First-principles data

Calculations on cesium nickel iodide (CsNiI3) in P63/mmc, no. 194 with r2SCAN+U+rVV10 yield a 5p orbital population per Cs atom (occupied states) of 6.0, a cesium 5p band centre (filled states only, valence band top at zero) of -7.68 eV, a 3d orbital population per Ni atom (occupied states) of 8.5, a nickel 3d band centre (filled states only, valence band top at zero) of -3.77 eV, a 5p orbital population per I atom (occupied states) of 5.5 and an iodine 5p band centre (filled states only, valence band top at zero) of -1.64 eV. With DFT (r2SCAN), we obtain for intermetallic Ti4Rh3Cu4 in Immm, no. 71 a 3d orbital population per Ti atom (occupied states) of 2.9, an occupied Ti 3d band center relative to the Fermi level of -2.33 eV, a 4d orbital population per Rh atom (occupied states) of 8.4, an occupied Rh 4d band center relative to the Fermi level of -3.16 eV, a 3d orbital population per Cu atom (occupied states) of 9.7 and an occupied Cu 3d band center relative to the Fermi level of -3.44 eV. With r2SCAN+U, we obtain for barium chromium niobium oxide (Ba4CrNb3O12) in Im-3m, no. 229 a 2p orbital population per O atom (occupied states) of 5.0 and an occupied O 2p band center relative to the Fermi level of -5.27 eV. Calculations on intermetallic NiPd2Pt in C2/m, no. 12 with DFT (r2SCAN) yield a 3d orbital population per Ni atom (occupied states) of 8.6, an occupied Ni 3d band center relative to the Fermi level of -2.22 eV, a 4d orbital population per Pd atom (occupied states) of 9.3, an occupied Pd 4d band center relative to the Fermi level of -2.94 eV, a 5d orbital population per Pt atom (occupied states) of 9.0 and an occupied Pt 5d band center relative to the Fermi level of -3.12 eV.